First-principles data

hexagonal Ca3SbN in P63/mmc, no. 194 was studied in DFT (r2SCAN), where its conduction-band effective mass equals 0.49 m₀.
Within DFT (r2SCAN), monoclinic CaAlSiN3 in P21, no. 4 is found to have a conduction-band effective mass of 1.10 m₀.
Within DFT (r2SCAN), RbAgS in P63/mmc is found to have a conduction-band effective mass of 0.14 m₀.
Within AM05, monoclinic Hg2TlAlCl4 in Cm, no. 8 (remark: doubtful: it relaxed to a cell whose proportions differ from the given one's by over 8%) is found to have a conduction-band effective mass of 0.83 m₀.
monoclinic SrVP2O8 in C2/m, no. 12 was studied in DFT (r2SCAN) (remark: doubtful), where its conduction-band effective mass equals 3.42 m₀.
Within r2SCAN+U, monoclinic Mo9O25 in Pc, no. 7 is found to have a conduction-band effective mass of 1.90 m₀.
monoclinic CsCuNiCl6 in C2, no. 5 was studied in r2SCAN+U+rVV10, where its conduction-band effective mass equals 2.70 m₀.
Within r2SCAN+rVV10, monoclinic PbEuI4 in C2/m, no. 12 is found to have a conduction-band effective mass of 0.48 m₀.
tetragonal Al2GeSe in I-42d, no. 122 (biaxially strained by -1.6% in the (001) plane) was studied in r2SCAN+D3(BJ), where its conduction-band effective mass equals 0.33 m₀.
chalcopyrite ZnSiN2 was studied in PBEsol+U, where its conduction-band effective mass equals 0.37 m₀.
rhombohedral As2S2Se in R-3m, no. 166 was studied in DFT-LDA, where its conduction-band effective mass equals 0.17 m₀.
Within r2SCAN+rVV10, BaAgPuTe3 in Cmcm is found to have a conduction-band effective mass of 7.30 m₀.
monoclinic KVO2(SO4)·3H2O in P21, no. 4 was studied in DFT (r2SCAN), where its conduction-band effective mass equals 5.90 m₀.
rhombohedral BaAl2TiO6 in R-3, no. 148 was studied in DFT (PBEsol), where its conduction-band effective mass equals 2.27 m₀.
monoclinic Cs2KMn(CN)6 in P21/c, no. 14 was studied in DFT (r2SCAN), where its conduction-band effective mass equals 37.00 m₀.
tetragonal Na2ScH5 in P4/mmm, no. 123 was studied in DFT-LDA, where its conduction-band effective mass equals 0.85 m₀.
Mo2SSeTe2 in R3m was studied in DFT (r2SCAN), where its conduction-band effective mass equals 0.86 m₀.
tetragonal Sr2NiReO6 in I4/m, no. 87 was studied in hybrid DFT (HSE06), where its conduction-band effective mass equals 2.60 m₀.
rhombohedral Eu2(SO4)3 in R-3c, no. 167 was studied in DFT (r2SCAN), where its conduction-band effective mass equals 17.00 m₀.
Within r2SCAN+rVV10, monoclinic K3PmBi2Se6 in C2/m, no. 12 is found to have a conduction-band effective mass of 0.58 m₀.
Within r2SCAN+rVV10, orthorhombic NaAs4O6Br in Pnma, no. 62 is found to have a conduction-band effective mass of 1.00 m₀.
Within OFR2, tetragonal Sb3O4I in P4/mmm, no. 123 is found to have a conduction-band effective mass of 0.21 m₀.
Within DFT (r2SCAN), monoclinic Tl2Ag2ZrS4 in C2/m, no. 12 is found to have a conduction-band effective mass of 0.74 m₀.
orthorhombic LuTeBr in Pmmn, no. 59 was studied in r2SCAN+rVV10, where its conduction-band effective mass equals 0.84 m₀.
Within DFT (r2SCAN), hexagonal Ca2NAt in P63/mmc, no. 194 is found to have a conduction-band effective mass of 0.26 m₀.
ScInO3 in Pna21 was studied in r2SCAN+D3(BJ)-ATM, where its conduction-band effective mass equals 0.39 m₀.
Within DFT (PBEsol), rhombohedral ordered Cd0.8Mg0.2Se0.2Te0.8 in R3m, no. 160 is found to have a conduction-band effective mass of 0.08 m₀.
tetragonal ordered Rb0.5K0.5HCl2 in I422, no. 97 was studied in DFT (r2SCAN), where its conduction-band effective mass equals 0.44 m₀.
Within DFT (PBEsol), triclinic CuGe2O5 in P-1, no. 2 (remark: doubtful: the gap is so narrow that the bands may be inverted) is found to have a conduction-band effective mass of 1.82 m₀.
monoclinic Ba2Ag(BO3)2 in C2/m, no. 12 was studied in DFT (r2SCAN), where its conduction-band effective mass equals 1.00 m₀.
Within r2SCAN+rVV10, trigonal NiGa2Se4 in P-3m1, no. 164 is found to have a conduction-band effective mass of 0.17 m₀.
monoclinic Ge2BiGaSe5 in Cm, no. 8 was studied in DFT (PBEsol), where its conduction-band effective mass equals 0.27 m₀.